perovskite LaScO3, Mg_Sc center / r2SCAN with HSE06 band edges / zero-phonon line for electron capture in charge state 0 5.28 eV / lattice relaxation energy for electron capture by the 0 charge state 1.01 eV / average vibrational quantum for electron capture by a centre of charge 0 54 meV / lower limit on the Huang–Rhys factor for electron capture by a center of charge 0 18.8 / classical NMP barrier (e⁻ capture, initial charge state 0) 4.52 eV / peak photon energy emitted if electron capture by the 0 charge state is radiative 4.27 eV
Sn2TeSe3 (Pm, #6), at 300 K / r2SCAN+rVV10 / median vg (heat carriers, lowest-κ direction) 1.1 km s⁻¹ / median relaxation time τ of the heat carriers in the most thermally resistive direction 51 ps